[r2SCAN+rVV10] ScSe8Sr3Y3 (R-3m, #166): elastic constant (C11) = 105 GPa, elastic constant (C12) = 29.0 GPa, elastic constant (C13) = 39.8 GPa, elastic constant (C33) = 90.6 GPa, elastic constant (C44) = 46.6 GPa, elastic constant (C14) = -17.6 GPa
[r2SCAN+U] BaO3V (P1, #1): elastic constant (C44) = 55.0 GPa, elastic constant (C55) = 53.2 GPa, elastic constant (C66) = 78.6 GPa, elastic constant (C14) = -2.6 GPa, elastic constant (C15) = -2.7 GPa, elastic constant (C16) = 2.0 GPa
[r2SCAN+rVV10] Cl5KPb2 (P21/c, #14): elastic constant (C46) = 0.2 GPa
[r²SCAN] LaRhSr2 (P4/nmm, #129): elastic constant (C11) = 44.5 GPa, elastic constant (C12) = 17.7 GPa, elastic constant (C13) = 11.6 GPa, elastic constant (C33) = 34.6 GPa, elastic constant (C44) = 8.8 GPa, elastic constant (C66) = 11.3 GPa
[r²SCAN] Mg4Rh5Y (P4/mmm, #123): elastic constant (C11) = 185 GPa, elastic constant (C12) = 91.1 GPa, elastic constant (C13) = 87.3 GPa, elastic constant (C33) = 208 GPa, elastic constant (C44) = 61.1 GPa, elastic constant (C66) = 69.8 GPa
[r²SCAN] CuIrMg2O6 (P1, #1): elastic constant (C45) = 1.9 GPa, elastic constant (C46) = -7.9 GPa, elastic constant (C56) = -4.3 GPa
[r²SCAN] VFe4Rh (Cmmm): elastic constant (C11) = 307 GPa, elastic constant (C12) = 138 GPa, elastic constant (C13) = 90.3 GPa, elastic constant (C22) = 234 GPa, elastic constant (C23) = 130 GPa, elastic constant (C33) = 303 GPa
[r²SCAN] La4Pd3Zn (Pmm2, #25): elastic constant (C11) = 78.2 GPa, elastic constant (C12) = 46.8 GPa, elastic constant (C13) = 52.9 GPa, elastic constant (C22) = 81.6 GPa, elastic constant (C23) = 57.6 GPa, elastic constant (C33) = 72.8 GPa
[r²SCAN] FLaO4Te (C2/m, #12): elastic constant (C11) = 67.2 GPa, elastic constant (C12) = 17.2 GPa, elastic constant (C13) = 39.0 GPa, elastic constant (C22) = 124 GPa, elastic constant (C23) = 21.7 GPa, elastic constant (C33) = 102 GPa
[r2SCAN+rVV10] SrPtSb (P-6m2): elastic constant (C11) = 153 GPa, elastic constant (C12) = 98.6 GPa, elastic constant (C13) = 40.4 GPa, elastic constant (C33) = 65.5 GPa, elastic constant (C44) = 29.6 GPa
[r2SCAN+rVV10] BaSbSe2F (P-1): elastic constant (C45) = 1.2 GPa, elastic constant (C46) = 1.2 GPa, elastic constant (C56) = 0.1 GPa
[r²SCAN] Rb3In(IO3)6 (P-1): elastic constant (C11) = 56.3 GPa, elastic constant (C12) = 15.3 GPa, elastic constant (C13) = 19.0 GPa, elastic constant (C22) = 56.0 GPa, elastic constant (C23) = 13.1 GPa, elastic constant (C33) = 57.5 GPa